Calculated properties

At the r²SCAN+D3(BJ) level, BiSbS2Te (Cm) shows a unit cell volume of 556.7 Å³, a number of atoms in the cell of 20 and a volume per atom of 27.84 Å³.

At the LDA level, Na₃AuO (No. 221) shows a unit cell volume of 88.05 Å³ and a number of atoms in the cell of 5.